Simulation summary

## tetragonal NaZnP (space group P4/nmm)
r²SCAN results
mean effective mass m* of the heavier charge carrier: 0.45 m0

## Ga3Te4Cl (space group Cm)
r2SCAN+rVV10 results
mean effective mass m* of the heavier charge carrier: 0.66 m0